Computed values

Task: estimate the r2SCAN+D3(BJ) result for a sheet of WMoSe4 (Cm) (1 layer).
Answer: cleavage energy 0.44 J/m²